{"compound": "C17H13F3O2S", "space_group": "P-1", "method": "r2SCAN+rVV10", "E_hull [meV atom⁻¹]": 220, "E_coh [eV per atom]": 5.11, "ρ [g cm⁻³]": 1.50}
{"compound": "CaPbHgCl6 (calcium lead mercury chloride)", "space_group": "P-31c", "method": "r2SCAN+rVV10", "E_hull [meV atom⁻¹]": 49, "E_coh [eV per atom]": 3.20, "ρ [g cm⁻³]": 4.32, "ΔE_f with SOC [eV per atom]": -1.617}
{"compound": "Ba5Sn2P6 (barium tin phosphide)", "space_group": "Pbam", "method": "r2SCAN+rVV10", "E_hull [meV atom⁻¹]": 8, "E_coh [eV per atom]": 4.08, "ρ [g cm⁻³]": 4.67, "ΔE_f with SOC [eV per atom]": -1.050}
{"compound": "Li4SmEr3Se8 (lithium samarium erbium selenide)", "space_group": "R-3m", "method": "r2SCAN", "E_hull [meV atom⁻¹]": 3, "ρ [g cm⁻³]": 5.91}
{"compound": "AgInBr4 (silver indium bromide)", "space_group": "P-42c", "method": "r2SCAN+rVV10", "E_hull [meV atom⁻¹]": 61, "E_coh [eV per atom]": 2.71, "ρ [g cm⁻³]": 4.55}
{"compound": "AcNpO4", "space_group": "C2/c", "method": "r2SCAN", "E_hull [meV atom⁻¹]": 35, "E_coh [eV per atom]": 6.76, "ρ [g cm⁻³]": 9.30, "ΔE_f with SOC [eV per atom]": -3.574}
{"compound": "C44H22F4N4", "space_group": "P-1", "method": "r2SCAN+rVV10", "E_hull [meV atom⁻¹]": 310, "E_coh [eV per atom]": 5.61, "ρ [g cm⁻³]": 1.53}
{"compound": "BaLaFeO4", "space_group": "Pnma", "method": "r2SCAN+U", "E_hull [meV atom⁻¹]": 2, "ρ [g cm⁻³]": 6.26}
{"compound": "Ra2USe4 (radium uranium selenide)", "space_group": "Pbam", "method": "r2SCAN+rVV10", "E_hull [meV atom⁻¹]": 27, "E_coh [eV per atom]": 4.85, "ρ [g cm⁻³]": 6.86, "ΔE_f with SOC [eV per atom]": -1.974}
{"compound": "NaGdCu2F8 (sodium gadolinium copper fluoride)", "space_group": "I422", "method": "r2SCAN+U", "E_hull [meV atom⁻¹]": 0.0, "ρ [g cm⁻³]": 5.08}
{"compound": "C7H3Cl2NO4", "space_group": "P-1", "method": "r2SCAN+rVV10", "E_hull [meV atom⁻¹]": 394, "E_coh [eV per atom]": 5.00, "ρ [g cm⁻³]": 1.87}
{"compound": "Hg3BeTe4 (mercury beryllium telluride)", "space_group": "I-42m", "method": "r2SCAN+rVV10", "E_hull [meV atom⁻¹]": 14, "E_coh [eV per atom]": 2.24, "ρ [g cm⁻³]": 7.50, "ΔE_f with SOC [eV per atom]": -0.233}